DFT results

PbZrO3/PbHfO3 on NdScO3(001); a dielectric-dependent hybrid + spin-orbit coupling (remark: this method failed a lab check: barrier for electrons); electron barrier from the first layer into the second: -0.330 eV
In0.25Al0.5625Ga0.1875Sb/InAs interface, coherently strained to (001)-oriented Al0.875Ga0.125Sb; HSE06 + spin-orbit coupling; electron barrier from the first layer into the second: -1.38 eV; hole barrier from the first layer into the second: 0.368 eV; calculated first layer's gap: 1.20 eV; calculated second layer's gap: 0.187 eV
GaAs0.6875P0.3125/AlP interface, coherently strained to (001)-oriented AlP; HSE06 + spin-orbit coupling; electron barrier from the first layer into the second: -0.608 eV; hole barrier from the first layer into the second: 1.126 eV; calculated first layer's gap: 1.732 eV; calculated second layer's gap: 2.250 eV
NaSbO3/BiAl0.75Ga0.25O3 interface, coherently strained to (001)-oriented BiAl0.75Ga0.25O3; a dielectric-dependent hybrid + spin-orbit coupling (remark: this method failed a lab check: barrier for electrons); electron barrier from the first layer into the second: 0.954 eV